| compound | symmetry | system | experimental value | theory | result |
|---|---|---|---|---|---|
| AlCu | P63/mmc | - | - | DFT (PBEsol) | elastic constant C13 79.87 GPa; elastic constant C33 255.5 GPa; elastic constant C44 50.96 GPa; Drude plasma energy (mean over directions) 6.247 eV; Drude plasma energy (in the basal plane) 6.149 eV; Drude plasma energy (along c) 6.440 eV |
| LiCdPS4 | I-4 | - | - | r²SCAN+D4 | theoretical band gap 3.17 eV |
| Rb3KCl4 | Pm-3m | - | - | PBE0@PBE | theoretical band gap 7.12 eV |
| anti-CdI2-type Ta2C | - | -1.2% biaxial strain in the (0001) plane | unstrained Ta2C (P-3m1): band gap 0 eV (a metal, no gap) | r2SCAN meta-GGA | theoretical band gap 0.00 eV |
| defect chalcopyrite MnGa2Se4 | - | - | - | r2SCAN meta-GGA | density 4.81 g/cm³; energy above competing phases -16 meV/atom; cohesive energy 3.51 eV/atom |
| Br5Cl | C2 | - | - | r²SCAN+D4 | density 3.74 g/cm³ |
| Ba2YTaO6 | I4/m | - | - | r2SCAN meta-GGA | lattice thermal conductivity in its best direction at 300 K by the Boltzmann equation in r2SCAN 2.20 W/(m K); free path beyond which half of the heat is carried at 300 K by the Boltzmann equation in r2SCAN 1.9 nm; mean lattice thermal conductivity with one isotope of each element at 300 K by the Boltzmann equation in r2SCAN 2.10 W/(m K); share of the heat-carrying phonons' scattering that is by four-phonon collisions at 300 K by the Boltzmann equation in r2SCAN 22 % |
| Fe2SbO6 | P-421m | double counting: following, kelvin: 600 | - | PBEsol+DMFT at 600 K | magnetic ions' share of the states at the poorer edge of the gap by DMFT, taken as 0 if there is no gap or a wide band sets it 29 % |